DFT results

Crystal; Symmetry; Theory; Cell volume per atom [Å^3/atom]
tetragonal Li4CuV5O15Cl; P4; r²SCAN+U; 14
Pd4GaGe3; Pm; r2SCAN; 16
Zn3AsAt3; Pm; r²SCAN+rVV10; 32
trigonal La2PBr2; P-3m1; r²SCAN+rVV10; 31